Simulation summary

Q: What does r2SCAN+rVV10 give for ZnHg2Se3 [Cc, No. 9]?
A: The isochoric heat capacity (50 K) is 70.2 J/(mol K), the isochoric heat capacity (100 K) is 113.4 J/(mol K), the isochoric heat capacity (200 K) is 138.6 J/(mol K), the isochoric heat capacity (298 K) is 144.6 J/(mol K), the isochoric heat capacity (600 K) is 148.2 J/(mol K) and the isochoric heat capacity (1000 K) is 149.4 J/(mol K).

Task: estimate the r²SCAN result for dirubidium oxalate (Rb2C2O4) [Pbam, No. 55].
Answer: isochoric heat capacity (50 K) 55.2 J/(mol K), isochoric heat capacity (100 K) 91.2 J/(mol K), isochoric heat capacity (200 K) 120.0 J/(mol K), isochoric heat capacity (298 K) 136.8 J/(mol K), isochoric heat capacity (600 K) 168.0 J/(mol K) and isochoric heat capacity (1000 K) 184.8 J/(mol K)

Q: What does r²SCAN give for Sc6O2N [R-3, No. 148]?
A: The energy above hull is 101 meV/atom, the cohesive energy is 5.69 eV/atom, the states at Fermi level is 0.43 per eV per atom, the unenhanced Sommerfeld coefficient is 9.18 mJ/(mol K²) and the density is 3.68 g/cm³.

Task: estimate the r²SCAN result for Ru3CrP2 [Pmc2_1, No. 26].
Answer: energy above hull 23 meV/atom, cohesive energy 5.38 eV/atom, states at Fermi level 0.57 per eV per atom, unenhanced Sommerfeld coefficient 8.10 mJ/(mol K²) and density 8.76 g/cm³

Q: What does r²SCAN give for ZnSc2S [Cmcm, No. 63]?
A: The energy above hull is 21 meV/atom, the cohesive energy is 4.36 eV/atom, the states at Fermi level is 0.58 per eV per atom, the unenhanced Sommerfeld coefficient is 5.52 mJ/(mol K²) and the density is 4.21 g/cm³.

Task: estimate the r²SCAN result for AlMn2Hf3 [P4/mmm, No. 123].
Answer: energy above hull 114 meV/atom, cohesive energy 5.01 eV/atom, states at Fermi level 0.51 per eV per atom, unenhanced Sommerfeld coefficient 7.26 mJ/(mol K²), density 11.17 g/cm³ and formation energy with spin-orbit coupling -0.165 eV/atom

Task: estimate the r2SCAN, harmonic result for BeTe [F-43m].
Answer: ratio of the lowest phonon gap's upper edge to its lower (1 if there is no gap) by r2SCAN 2.56, zero-point energy by r2SCAN 52.0 meV per atom and vibrational entropy at 298 K by r2SCAN 52.6 J/(mol K)

Task: estimate the r²SCAN result for SrP5 [P2_1/m, No. 11].
Answer: energy above hull 58 meV/atom, cohesive energy 3.61 eV/atom, states at Fermi level 0.36 per eV per atom, unenhanced Sommerfeld coefficient 5.10 mJ/(mol K²) and density 2.96 g/cm³

Task: estimate the PBEsol+DMFT result for a (10-10) slab of Sn2Al3RhLa3 [P-62m, No. 189] (12.9 Å film).
Answer: electronic heat capacity coefficient γ 13.293 mJ/(mol K²)

Q: What does r2SCAN+U give for MoSmBa2O6 [P-1, No. 2]?
A: The isochoric heat capacity (50 K) is 56 J/(mol K), the isochoric heat capacity (100 K) is 117 J/(mol K), the isochoric heat capacity (200 K) is 181 J/(mol K), the isochoric heat capacity (298 K) is 210 J/(mol K), the isochoric heat capacity (600 K) is 237 J/(mol K) and the isochoric heat capacity (1000 K) is 245 J/(mol K).

Task: estimate the PBEsol+DMFT result for Ca2CoPt3 [R-3m] (remark: not the ground state).
Answer: electronic heat capacity coefficient γ 13.638 mJ/(mol K²)

Q: What does PBEsol+DMFT give for TiTa2Ge6 [C222]?
A: The electronic heat capacity coefficient γ is 5.283 mJ/(mol K²).

Q: What does r²SCAN give for SmAuGe [P63mc] (remark: 4f levels left out)?
A: The energy above hull is 0.0 meV/atom, the states at Fermi level is 0.21 per eV per atom, the unenhanced Sommerfeld coefficient is 1.53 mJ/(mol K²), the density is 10.62 g/cm³ and the formation energy with spin-orbit coupling is -0.938 eV/atom.

Task: estimate the r2SCAN+rVV10 result for ScLaTe3 [Pnma, No. 62].
Answer: isochoric heat capacity (50 K) 61.0 J/(mol K), isochoric heat capacity (100 K) 98.0 J/(mol K), isochoric heat capacity (200 K) 116.5 J/(mol K), isochoric heat capacity (298 K) 121.0 J/(mol K), isochoric heat capacity (600 K) 124.0 J/(mol K) and isochoric heat capacity (1000 K) 124.5 J/(mol K)

Task: estimate the r2SCAN+rVV10 result for amorphous Si67H33 (density 2.074 g/cm³) (remark: a learned potential made the glass).
Answer: vibrational entropy at 300 K 1.91 k_B per atom and zero-point energy 109 meV/atom

Task: estimate the r²SCAN result for Al4ZnIr5 [P4/mmm, No. 123].
Answer: energy above hull 6 meV/atom, cohesive energy 6.07 eV/atom, states at Fermi level 0.13 per eV per atom, unenhanced Sommerfeld coefficient 3.0 mJ/(mol K²), density 14.05 g/cm³ and formation energy with spin-orbit coupling -0.892 eV/atom

Q: What does r²SCAN give for Sn4Pt3RhSr2 [P-4m2, No. 115]?
A: The energy above hull is 14 meV/atom, the cohesive energy is 4.73 eV/atom, the states at Fermi level is 0.55 per eV per atom, the unenhanced Sommerfeld coefficient is 12.9 mJ/(mol K²), the density is 9.73 g/cm³ and the formation energy with spin-orbit coupling is -0.795 eV/atom.

Q: What does r²SCAN give for AlMoV2 [P4_2/mmc, No. 131]?
A: The energy above hull is 73 meV/atom, the cohesive energy is 4.84 eV/atom, the states at Fermi level is 0.86 per eV per atom, the unenhanced Sommerfeld coefficient is 8.08 mJ/(mol K²) and the density is 6.57 g/cm³.

Task: estimate the r2SCAN+U+rVV10 result for Cs2TlCu2Cl6 [C2/m].
Answer: energy above hull 57 meV/atom, states at Fermi level 0.26 per eV per atom, unenhanced Sommerfeld coefficient 6.7 mJ/(mol K²), density 4.15 g/cm³ and formation energy with spin-orbit coupling -1.344 eV/atom

Q: What does r2SCAN+rVV10 give for CdCs3Cl5 [I4/mcm, No. 140]?
A: The isochoric heat capacity (50 K) is 134.1 J/(mol K), the isochoric heat capacity (100 K) is 183.6 J/(mol K), the isochoric heat capacity (200 K) is 210.6 J/(mol K), the isochoric heat capacity (298 K) is 217.8 J/(mol K), the isochoric heat capacity (600 K) is 223.2 J/(mol K) and the isochoric heat capacity (1000 K) is 224.1 J/(mol K).

Task: estimate the PBEsol+DMFT result for Co2CaSi2 [I4/mmm, No. 139] (+2% uniaxial strain along [110]).
Answer: electronic heat capacity coefficient γ 6.375 mJ/(mol K²)

Task: estimate the r²SCAN result for Au5GaSn4 [P1].
Answer: energy above hull 60 meV/atom, cohesive energy 3.39 eV/atom, states at Fermi level 0.37 per eV per atom, unenhanced Sommerfeld coefficient 8.7 mJ/(mol K²), density 11.91 g/cm³ and formation energy with spin-orbit coupling -0.091 eV/atom

Q: What does r²SCAN give for Cr2LaC2 [Fddd, No. 70]?
A: The energy above hull is 94 meV/atom, the cohesive energy is 5.34 eV/atom, the states at Fermi level is 0.41 per eV per atom, the unenhanced Sommerfeld coefficient is 4.85 mJ/(mol K²) and the density is 6.68 g/cm³.

Q: What does r²SCAN give for V6NiPt [Pm-3]?
A: The energy above hull is 21 meV/atom, the cohesive energy is 5.12 eV/atom, the states at Fermi level is 1.08 per eV per atom, the unenhanced Sommerfeld coefficient is 20.32 mJ/(mol K²), the density is 8.82 g/cm³ and the formation energy with spin-orbit coupling is -0.328 eV/atom.

Task: estimate the r²SCAN result for MgSc2C [P6_3/mmc, No. 194].
Answer: energy above hull 8 meV/atom, cohesive energy 4.79 eV/atom, states at Fermi level 0.37 per eV per atom, unenhanced Sommerfeld coefficient 3.48 mJ/(mol K²) and density 2.70 g/cm³

Q: What does r²SCAN give for Rh2NiTe4 [Fd-3m, No. 227]?
A: The energy above hull is 0.0 meV/atom, the cohesive energy is 3.93 eV/atom, the states at Fermi level is 0.34 per eV per atom, the unenhanced Sommerfeld coefficient is 5.60 mJ/(mol K²), the density is 8.06 g/cm³ and the formation energy with spin-orbit coupling is -0.408 eV/atom.

Task: estimate the r²SCAN result for BiSrF7 [P2_1/m, No. 11].
Answer: isochoric heat capacity (50 K) 48.6 J/(mol K), isochoric heat capacity (100 K) 101.7 J/(mol K), isochoric heat capacity (200 K) 164.7 J/(mol K), isochoric heat capacity (298 K) 191.7 J/(mol K), isochoric heat capacity (600 K) 215.1 J/(mol K) and isochoric heat capacity (1000 K) 221.4 J/(mol K)

Q: What does r2SCAN+rVV10 give for MnK6Te4 [P6_3mc, No. 186]?
A: The isochoric heat capacity (50 K) is 151 J/(mol K), the isochoric heat capacity (100 K) is 229 J/(mol K), the isochoric heat capacity (200 K) is 262 J/(mol K), the isochoric heat capacity (298 K) is 268 J/(mol K), the isochoric heat capacity (600 K) is 273 J/(mol K) and the isochoric heat capacity (1000 K) is 274 J/(mol K).

Task: estimate the r²SCAN result for HfNH [F-43m, No. 216].
Answer: isochoric heat capacity (50 K) 9.3 J/(mol K), isochoric heat capacity (100 K) 19.5 J/(mol K), isochoric heat capacity (200 K) 32.7 J/(mol K), isochoric heat capacity (298 K) 42.0 J/(mol K), isochoric heat capacity (600 K) 59.7 J/(mol K) and isochoric heat capacity (1000 K) 68.1 J/(mol K)

Task: estimate the PET-OMat, harmonic, at constant volume, on a structure that the potential relaxed and DFT didn't result for ErH6B [Pban, No. 50].
Answer: harmonic heat capacity at 298 K by a learned potential 80.8 J/(mol K)

Task: estimate the PBEsol+DMFT result for InCo2Nd [Pmma, No. 51] (remark: doubtful: differences from other cells or methods may come from unequal k-meshes, smearings or other settings).
Answer: electronic heat capacity coefficient γ 31.368 mJ/(mol K²)

Q: What does r²SCAN give for Ni4MgNdH7 [F-43m, No. 216]?
A: The energy above hull is 100 meV/atom, the states at Fermi level is 0.35 per eV per atom, the unenhanced Sommerfeld coefficient is 10.8 mJ/(mol K²), the density is 6.13 g/cm³ and the net moment without 4f moments is 0.00 μB per formula unit.